YOs$_{2}$B$_{2}$ [Fddd, No. 70] was studied in DFT (r2SCAN), where its net magnetisation per formula unit equals 0.00 μB.
PdRuSi [P$\bar{6}$2m, No. 189] was studied in DFT-PBE, where its total magnetic moment equals 0.36 μB/formula unit.
Within r2SCAN+rVV10, Ge$_{4}$SiSe$_{6}$ [Cc, No. 9] is found to have a total spin moment of 0.00 μB per formula unit.
Within DFT (r2SCAN), LiNbIr$_{6}$ [Fm$\bar{3}$m, No. 225] is found to have a total magnetic moment per formula unit of 0.00 μB.
Within DFT (r2SCAN), CaTaFe$_{4}$ [F$\bar{4}$3m, No. 216] (remark: another spin order may be lower) is found to have a total magnetic moment of 6.84 μB per formula unit.
Within DFT (r2SCAN), B2 YCd is found to have a total spin moment per formula unit of 0.00 μB.
Within DFT (r2SCAN), CsGaTe$_{2}$ [I$\bar{4}$2d, No. 122] is found to have a M$_{tot}$ of 0.00 μB per formula unit.
Within DFT (r2SCAN), Cs2Pb2Po(CO3)F2 [P-6m2] is found to have a total spin moment of 0.00 μB/formula unit.
HfNb$_{2}$V$_{3}$N$_{6}$ [P312, No. 149] was studied in DFT (LDA), where its total magnetic moment equals 0.00 μB/formula unit.
Within hybrid DFT (HSE06), CsNiF$_{3}$ [Pm$\bar{3}$m, No. 221] is found to have a magnetic moment of 0.00 μB per formula unit.
Within HISS, NaMgCuF$_{6}$ [P312, No. 149] (remark: other calculations of this phase find no net moment) is found to have a magnetic moment of 2.00 μB per formula unit.
Within DFT (r2SCAN), Ti$_{4}$TaC$_{4}$ [C2/m, No. 12] is found to have a magnetic moment of 0.00 μB per formula unit.